Computed values

Formula, Space group, Case, Method, Result
Cs2AgHg2Br8, No. 12, -, r²SCAN+rVV10, energy above the hull (EAH) 20 meV/atom; E_coh per atom 2.38 eV per atom; density of states at the Fermi energy 0.17 per eV per atom; bare linear specific-heat coefficient γ_b 5.3 mJ/(mol K²); ρ_calc 5.42 g cm⁻³; E_form (SOC) -0.984 eV per atom
Sb2Se2S, No. 166, element: Sb, "r²SCAN+rVV10, harmonic", edge wavenumber ratio ν_high/ν_low for the first gap in the r2SCAN lattice vibration spectrum (1 in the absence of a gap) 1; vibrational zero-point energy at the r²SCAN level 21.8 meV/atom; vibrational contribution to the entropy at 298 K using the r²SCAN functional 215.0 J/(mol K); r2SCAN Sb-projected mean phonon frequency ⟨ω⟩ 94 cm-1; mean force constant of Sb (r2SCAN) 84 N/m; square root of the one-axis MSD of antimony atoms at 0 K calculated with the r²SCAN functional 0.0456 Å
Y4ZrN5, No. 87, -, r2SCAN meta-GGA, phonon contribution to the entropy (T = 50 K) 8 J/(mol K); phonon contribution to the entropy (T = 100 K) 43 J/(mol K); phonon contribution to the entropy (T = 200 K) 129 J/(mol K); phonon contribution to the entropy (T = 298 K) 204 J/(mol K); phonon contribution to the entropy (T = 600 K) 360 J/(mol K); phonon contribution to the entropy (T = 1000 K) 483 J/(mol K)
Ta2NbSi2, No. 127, -, PBEsol+DMFT, Sommerfeld constant 8.095 mJ/(mol K²)
AlGe2Bi, No. 122, -, "r²SCAN+rVV10, harmonic", edge wavenumber ratio ν_high/ν_low for the first gap in the r2SCAN lattice vibration spectrum (1 in the absence of a gap) 1.45; vibrational zero-point energy at the r²SCAN level 32.2 meV/atom; vibrational contribution to the entropy at 298 K using the r²SCAN functional 144.4 J/(mol K)
U3Rh4Sn13, No. 223, -, r2SCAN meta-GGA, energy above the hull (EAH) 15 meV/atom; E_coh per atom 4.40 eV per atom; density of states at the Fermi energy 0.42 per eV per atom; bare linear specific-heat coefficient γ_b 20.0 mJ/(mol K²); ρ_calc 9.69 g cm⁻³; E_form (SOC) -0.363 eV per atom
MnCo4Ga3, R-3m, -, r2SCAN meta-GGA, energy above the hull (EAH) 0.0 meV/atom; E_coh per atom 4.04 eV per atom; density of states at the Fermi energy 0.44 per eV per atom; bare linear specific-heat coefficient γ_b 8.40 mJ/(mol K²); ρ_calc 8.84 g cm⁻³
Ti3Mn, No. 123, -, r2SCAN meta-GGA, energy above the hull (EAH) 49 meV/atom; E_coh per atom 4.33 eV per atom; density of states at the Fermi energy 0.84 per eV per atom; bare linear specific-heat coefficient γ_b 7.92 mJ/(mol K²); ρ_calc 5.40 g cm⁻³
β-Zr2N2S, -, -, "r²SCAN, harmonic", edge wavenumber ratio ν_high/ν_low for the first gap in the r2SCAN lattice vibration spectrum (1 in the absence of a gap) 1.18; vibrational zero-point energy at the r²SCAN level 65.0 meV/atom; vibrational contribution to the entropy at 298 K using the r²SCAN functional 94.5 J/(mol K)
CoNb3Te6, No. 182, -, r2SCAN meta-GGA, energy above the hull (EAH) 62 meV/atom; E_coh per atom 4.21 eV per atom; density of states at the Fermi energy 0.45 per eV per atom; bare linear specific-heat coefficient γ_b 10.6 mJ/(mol K²); ρ_calc 7.45 g cm⁻³; E_form (SOC) -0.443 eV per atom
SrCa2ZnN, No. 123, -, r²SCAN+rVV10, energy above the hull (EAH) 85 meV/atom; E_coh per atom 3.12 eV per atom; density of states at the Fermi energy 0.07 per eV per atom; bare linear specific-heat coefficient γ_b 0.85 mJ/(mol K²); ρ_calc 3.32 g cm⁻³
Ni5SnSb, P4/mmm, on the lattice of Pt5SnSb, PBEsol+DMFT, Sommerfeld constant 19.341 mJ/(mol K²)
ScTiSi, No. 129, -, PBEsol+DMFT, Sommerfeld constant 7.092 mJ/(mol K²)
LaMgGa2, No. 62, -, r2SCAN meta-GGA, energy above the hull (EAH) 29 meV/atom; E_coh per atom 3.44 eV per atom; density of states at the Fermi energy 0.43 per eV per atom; bare linear specific-heat coefficient γ_b 4.04 mJ/(mol K²); ρ_calc 5.32 g cm⁻³
ZnTaO3F, No. 2, -, r2SCAN meta-GGA, phonon contribution to the entropy (T = 50 K) 12.6 J/(mol K); phonon contribution to the entropy (T = 100 K) 39.0 J/(mol K); phonon contribution to the entropy (T = 200 K) 91.8 J/(mol K); phonon contribution to the entropy (T = 298 K) 134.4 J/(mol K); phonon contribution to the entropy (T = 600 K) 224.4 J/(mol K); phonon contribution to the entropy (T = 1000 K) 297.6 J/(mol K)
ZrO(C2O4), No. 15, -, "PET-MAD, harmonic, at constant volume, on a structure that the potential relaxed and DFT didn't", "constant-volume heat capacity C_V at 298 K (MLIP, harmonic approximation) 123.2 J/(mol K)"